Computed values

tetragonal YCu$_{12}$ (#139) by DFT (r2SCAN) => absorption of a small sphere in water (400 to 700 nm) 20 μm²/μm³, absorption of a small sphere in water (700 to 1350 nm) 2.6 μm²/μm³
GaMnBa₂Te₅ (Cmc2₁) by r2SCAN+rVV10 => mean Bader basin volume (Ba) 28.4 Å³, mean Bader basin volume (Mn) 15.0 Å³, mean Bader basin volume (Ga) 17.8 Å³, mean Bader basin volume (Te) 43.3 Å³
monoclinic SrTmF$_{5}$ (#15) by hybrid DFT (HSE06) (remark: 4f levels left out) => calculated least direct gap 9.60 eV
PbBi$_{2}$S$_{4}$(001) covered by Ba$_{2}$NF(10-14) by r2SCAN+rVV10 => work of separation 0.89 J/m², shortest distance across 2.15 Å
orthorhombic La$_{3}$Ag$_{4}$Si$_{4}$ (#71) by DFT (r2SCAN) => mean interband ε2 from 800 to 2500 nm 17
GaAs(111)B with a LaBr$_{3}$(10-10) overlayer by r2SCAN+rVV10 with HSE06 band edges => valence offset (film less substrate) -3.06 eV, conduction offset (film less substrate) 0.0369 eV
monoclinic BaMgIn$_{11}$ (#12) by DFT (r2SCAN) => field gradient Vzz (Ba) 3.13 ×10²¹ V/m², field gradient's asymmetry (Ba) 0.73, quadrupole coupling size (Ba) 17.8 MHz, highest NQR line (Ba) 9.68 MHz, field gradient Vzz (Mg) 0.61 ×10²¹ V/m², field gradient's asymmetry (Mg) 0.36
trigonal SrIn$_{2}$Sn$_{2}$ (#164) by DFT (r2SCAN) => colour CIELAB (L*) 81, colour CIELAB (a*) -3, colour CIELAB (b*) -3, colour CIELAB (C*) 4